Simulation summary

formula  symmetry  system  method  result
Y2HfGeO7  Cm  +1.6% uniaxial strain along [010]  PBEsol  static dielectric constant 10.1
Cs2BrCl5  P21/m  -  r²SCAN+rVV10  density 3.26 g/cm³; energy above competing phases 6 meV/atom; cohesive energy 2.53 eV/atom